formula, symmetry, functional, remark, result
strontium hafnate (SrHfO3), R-3, HSE06, -, "unit-cell volume (hexagonal axes, 30 atoms) 444.6 Å³; volume per atom 14.82 Å³"
C5H13Cl3N2Cd, P21, SevenNet-0+D3(BJ) (machine-learned potential), -, unit-cell volume (48 atoms) 526.9 Å³
TaNbVWTe8, Cm, r²SCAN+rVV10, -, unit-cell volume (24 atoms) 643.3 Å³; volume per atom 26.80 Å³
CrFe2Al, P4/mmm, PET-OMat-S (machine-learned potential), -, unit-cell volume (4 atoms) 45.20 Å³
Ba2OsO6, Fm-3m, r2SCAN, -, unit-cell volume 553.3 Å³; number of atoms in the cell 36
ScNi4In, F-43m, r2SCAN, -, unit-cell volume (Z = 4) 320.2 Å³
hexagonal GaTe, P63/mmc, LDA, -, unit-cell volume 229.9 Å³; number of atoms in the cell 8; volume per atom 28.74 Å³
Mg4VO5, I4/m, HSE06, not the ground state, unit-cell volume 189.1 Å³; number of atoms in the cell 20
HfSnS2Se2, P3m1, optB88-vdW, -, unit-cell volume 149.2 Å³; number of formula units Z 1; volume per atom 24.87 Å³
Pb3In2Zn2P4, P-3m1, PET-OMat-S (machine-learned potential), -, unit-cell volume 261.6 Å³; number of formula units Z 1
LiCaBO3, P-6c2, r2SCAN, -, unit-cell volume 136.3 Å³; number of atoms in the cell 12; volume per atom 11.36 Å³
Ba2Ag2In3, C2/m, r2SCAN, -, unit-cell volume 414.4 Å³; number of atoms in the cell 14
CaSnZr2O6, P4/mmm, PBE, -, unit-cell volume 143.5 Å³; number of atoms in the cell 10
PtNi3Si2, P4mm, MS2, -, unit-cell volume 71.07 Å³; number of formula units Z 1; volume per atom 11.84 Å³
Ba2CdO3, Pnma, r2SCAN, -, unit-cell volume 434.9 Å³; number of atoms in the cell 24
Ta3Mn3Ir3AlTl2, Imm2, r²SCAN+rVV10, -, unit-cell volume (Z = 2) 362.6 Å³; volume per atom 15.11 Å³
K2LiMgMnO4, Fddd, r²SCAN+U, -, unit-cell volume 2212 Å³; number of atoms in the cell 144
NaBeAs, P63/mmc, HSE06, -, unit-cell volume (Z = 2) 112.2 Å³; volume per atom 18.71 Å³
Ag3Cd, P63/mmc, MACE-MPA-0 (machine-learned potential), -, unit-cell volume (8 atoms) 150.0 Å³
Hg2Be4SeTe5, P3m1, BEEF-vdW, -, unit-cell volume 318.0 Å³; number of formula units Z 1
TlLu2AuSe4, R-3m, r²SCAN+rVV10, -, unit-cell volume (hexagonal axes) 606.0 Å³; number of atoms in the cell 24
Ga4AlN2As3, R3m, r2SCAN, -, "unit-cell volume (hexagonal axes, 30 atoms) 537.3 Å³"
La3RuGe2, Pnma, r2SCAN, -, unit-cell volume 638.4 Å³; number of formula units Z 4; volume per atom 26.60 Å³
NiCoB2, P21/m, PET-OMAD-S (machine-learned potential), -, unit-cell volume 61.38 Å³; number of formula units Z 2
AgCu4ZnO8, Cm, r2SCAN, -, unit-cell volume (Z = 2) 295.4 Å³
iron monosilicide (FeSi), F-43m, r2SCAN, doubtful, unit-cell volume (Z = 4) 151.5 Å³
ScCr2As2, P4/nmm, r²SCAN+rVV10, -, unit-cell volume (Z = 2) 174.1 Å³
CrB-type HfAl, Cmcm, MS2, -, unit-cell volume (Z = 4) 148.4 Å³
Mn3FeB4, Pm, PBEsol, -, unit-cell volume 64.06 Å³; number of formula units Z 1; volume per atom 8.007 Å³
Na4HF3, Pm-3m, PET-MAD-S 1.6 (machine-learned potential), -, unit-cell volume (8 atoms) 98.62 Å³
LiScS2, R-3m, r2SCAN, -, "unit-cell volume (hexagonal axes, Z = 3) 215.2 Å³; volume per atom 17.93 Å³"
Ca3Au2Cd2Sb4, P-3m1, SG4, -, unit-cell volume (11 atoms) 286.2 Å³